1. Cu₂GeMnSe₃Te [Cm]: optB86b-vdW density of states within about 0.2 eV of the Fermi level 0.144 states/eV per atom, spin polarisation near the Fermi level 0.32 %, largest spin moment on one atom 4.117 μB
2. Ti2TaSn [P42/mmc], -1% biaxial strain in the (001) plane: HLE17 density of states within about 0.2 eV of the Fermi level 1.803 states/eV per atom
3. As₃NaZn₄ [R3̄m], uniaxial [112̄0] strain of +1.6%: GGA-PBEsol density of states within about 0.2 eV of the Fermi level 0.061 states/eV per atom, energy relative to the unstrained cell 1.164 meV/atom, uniaxial stress, positive in tension 1.235 GPa
4. CuGeP₂ [I4̄2d], +1% (001) biaxial strain: GGA-PBEsol density of states within about 0.2 eV of the Fermi level 0.488 states/eV per atom, energy relative to the unstrained cell 1.050 meV/atom, mean in-plane stress, positive in tension 0.957 GPa
5. CoScZr₂(100) slab [Pnma], 9.2 Å thick: DFT-LDA density of states within about 0.2 eV of the Fermi level 1.413 states/eV per atom
6. NbS₃Se₃Sn₂ [R3], 6 GPa: TM (remark: doubtful: the average over energy may be far from the value at the Fermi level itself, and can even change the other way) density of states within about 0.2 eV of the Fermi level 0.233 states/eV per atom
7. Ag₃Pt₄Sn [I4/mmm], -2.4% (110) biaxial strain: SG4 (remark: doubtful: the k-mesh, or the interpolation on it, may be too coarse) density of states within about 0.2 eV of the Fermi level 0.342 states/eV per atom
8. Nb₄Zr [R3̄m]: DFT-LDA density of states within about 0.2 eV of the Fermi level 1.504 states/eV per atom
9. Sc2YS [R-3m]: GGA-PBEsol density of states within about 0.2 eV of the Fermi level 1.322 states/eV per atom, mean Fermi velocity 1.732 10⁵ m/s, shear modulus (Hill average) 27.90 GPa, Young's modulus (Hill average) 72.59 GPa, elastic constant C11 108.5 GPa, elastic constant C12 36.92 GPa
10. Al₄Co₂NiRu [P4/mmm], -1.2% (100) biaxial strain: GGA-PBEsol density of states within about 0.2 eV of the Fermi level 0.468 states/eV per atom, largest spin moment on one atom 0.000 μB, energy relative to the unstrained cell 3.382 meV/atom, mean in-plane stress, positive in tension -3.828 GPa
11. NiPtSi [P3m1]: GGA-PBEsol density of states within about 0.2 eV of the Fermi level 0.402 states/eV per atom, shear modulus (Hill average) 60.38 GPa, Young's modulus (Hill average) 163.6 GPa, elastic constant C11 321.1 GPa, elastic constant C12 177.0 GPa, elastic constant C13 150.8 GPa
12. Ni₂O₅Sr₃ [Cmmm]: GGA-PBEsol density of states within about 0.2 eV of the Fermi level 0.584 states/eV per atom, spin polarisation near the Fermi level -54.51 %, largest spin moment on one atom 0.294 μB
13. CuHfTiZn [P4mm]: GGA-PBEsol density of states within about 0.2 eV of the Fermi level 0.414 states/eV per atom, mean Fermi velocity 4.373 10⁵ m/s, shear modulus (Hill average) 54.84 GPa, Young's modulus (Hill average) 144.2 GPa, elastic constant C11 179.2 GPa, elastic constant C12 97.68 GPa
14. rhombohedral silver antimony telluride: DFT-LDA density of states within about 0.2 eV of the Fermi level 0.261 states/eV per atom, mean Fermi velocity 7.513 10⁵ m/s
15. A15 Zr3Au [Pm-3n], +3% biaxial strain in the (111) plane, other dimensions held: OFR2 density of states within about 0.2 eV of the Fermi level 1.079 states/eV per atom
16. lanthanum bismuthide [P4/mmm]: HSE06 hybrid DFT density of states within about 0.2 eV of the Fermi level 0.465 states/eV per atom